Ga8Rh3Dy3 (#71) by r2SCAN → G-modulus 55.6 GPa, Young's modulus 142 GPa, transverse contraction ratio 0.28, theoretical density 9.07 g cm⁻³, bulk modulus of elasticity 106 GPa, A_U 0.21
NbCsB2O6 (#31) by r2SCAN → G-modulus 27 GPa, Young's modulus 71 GPa
Sn3RhSr3 (#12) by r2SCAN → G-modulus 22.2 GPa, Young's modulus 57.1 GPa, transverse contraction ratio 0.29, theoretical density 5.64 g cm⁻³, bulk modulus of elasticity 44.1 GPa, A_U 0.44
BiSbS3 (#62) by r²SCAN+rVV10 → G-modulus 19 GPa, Young's modulus 48 GPa
AgNiY (#63) by r2SCAN → G-modulus 33.2 GPa, Young's modulus 88.5 GPa, transverse contraction ratio 0.33, theoretical density 7.44 g cm⁻³, bulk modulus of elasticity 87.1 GPa, A_U 0.38
NiCO3·5H2O (#2) by r²SCAN+rVV10 → G-modulus 15 GPa, Young's modulus 41 GPa
BiSb5 (#9) by r²SCAN+rVV10 → G-modulus 23.5 GPa, Young's modulus 58.2 GPa, transverse contraction ratio 0.24, theoretical density 7.16 g cm⁻³, bulk modulus of elasticity 33.3 GPa, A_U 3.0
NiSO4 (#63) by r²SCAN+U → G-modulus 59.0 GPa, Young's modulus 146 GPa, transverse contraction ratio 0.24, theoretical density 4.00 g cm⁻³, bulk modulus of elasticity 87.5 GPa, A_U 0.42 [lab value: density = 4.01 g/cm³ (orthorhombic (I), X-ray density, X-ray diffraction)]